{"formula": "Ti6MoCu", "sg": "I4/mmm", "xc": "PBEsol", "unit cell volume (16 atoms) [Å³]": 249.2, "volume per atom [Å³]": 15.57}
{"formula": "CuTiF6", "sg": "P-1", "xc": "r2SCAN", "cell volume V (8 atoms) [Å³]": 101.1, "volume per atom [Å³]": 12.64}
{"formula": "Sc5Co2Sn", "sg": "I4/mcm", "xc": "r2SCAN", "cell volume [Å³]": 655.0, "number of formula units Z": 4}
{"formula": "monoclinic CsBaP3", "sg": "C2/m, #12", "xc": "r2SCAN+rVV10", "volume of the unit cell (20 atoms) [Å³]": 634.4}
{"formula": "orthorhombic stannic oxide (SnO2)", "sg": "C222_1, #20", "xc": "PET-MAD-S 1.6+D3(BJ) (machine-learned potential)", "conventional cell volume [Å³]": 509.4, "number of formula units Z": 8}
{"formula": "tetragonal Co5Al4Si", "sg": "P4/mmm, #123", "xc": "MACE-MPA-0 (machine-learned potential)", "unit cell volume [Å³]": 113.3, "number of atoms in the cell": 10}
{"formula": "orthorhombic LiMgInS3", "sg": "Imm2, #44", "xc": "r2SCAN+rVV10", "unit cell volume [Å³]": 218.0, "number of atoms in the cell": 12}
{"formula": "zinc-blende SnGe", "xc": "PET-MAD-S 1.6 (machine-learned potential)", "unit cell volume [Å³]": 232.6, "number of atoms in the cell": 8}